| Compound | Symmetry | Functional | Average interband contribution to Im(ε) in the 800–2500 nm range |
|---|---|---|---|
| NbMo2Ge6 | C222 | DFT-r2SCAN | 24 |
| Ca2PtSn3 | No. 69 | DFT-r2SCAN | 20 |
| Cr3Ge2Zr | No. 194 | DFT-r2SCAN | 30 |
| SrIr2Ge2 | I4/mmm | DFT-r2SCAN | 14 |